Calculated properties

- Sr2BiGaSe5 in Cmc21: r2SCAN+rVV10 electrons per atom (filled shells, Se 4p) 4.9, band centre from the valence band top (filled shells, Se 4p) -1.99 eV
- rhombohedral NiCa$_{4}$Se$_{5}$ in R$\bar{3}$m, No. 166: r2SCAN meta-GGA mean electron mass 1.91 electron masses
- orthorhombic Ni$_{4}$Fe$_{3}$ in Immm, No. 71: r2SCAN meta-GGA nearest neighbours (Fe–Ni) 2.47 Å
- trigonal Tl$_{2}$Ti in P$\bar{3}$m1, No. 164: optB86b-vdW (remark: the magnetic order is undecided) largest atomic moment 0.60 μB, magnetisation 0.15 T, size of the spin polarisation at Fermi level 29 %, lead of parallel spins over the best other order 4.7 meV per magnetic atom
- monoclinic CuSrSbOSe$_{2}$ in P2$_{1}$/m, No. 11: r2SCAN meta-GGA gap slope with pressure 50.0 meV/GPa, theoretical gap slope with log volume -2.55 eV, theoretical least direct gap slope with log volume -2.68 eV, hydrostatic bulk modulus 50.9 GPa
- SnPb5SeTe5 in Cm: r2SCAN meta-GGA (remark: doubtful) mean electron mass 0.15 electron masses
- AlGaN2 in P3m1, (11-20) surface, 6.3 Å film: r2SCAN meta-GGA surface ionization energy 6.03 eV
- monoclinic ZnBa$_{2}$Ge$_{2}$ in C2/m, No. 12: r2SCAN meta-GGA energy of formation -0.57 eV per atom
- wolframite-type scandium niobate, magnesium substitutional on scandium: HSE06 hybrid DFT (remark: further charges may be stable) transition level above valence band (+3/+1) 0.90 eV, transition level below conduction band (+3/+1) 4.31 eV, transition level above valence band (+1/-1) 0.99 eV, transition level below conduction band (+1/-1) 4.22 eV
- hexagonal SnGaCa in P6$_{3}$/mmc, No. 194, neutral vacant gallium site, 36-atom simulation cell, with respect to the elemental phases: OFR2 (remark: doubtful: it includes the strain energy of another functional's geometry) defect formation energy 0.97 eV
- antiperovskite Sr$_{3}$BiN(110) on orthorhombic Si$_{2}$N$_{2}$O(110): r2SCAN+rVV10 work of separation 1.77 J/m², shortest distance across 1.72 Å, interface dipole -2.76 eV
- trigonal AlFeCu$_{2}$O$_{4}$ in P$\bar{3}$m1, No. 164: r2SCAN+U density 5.33 g/cm³, energy above competing phases 25 meV/atom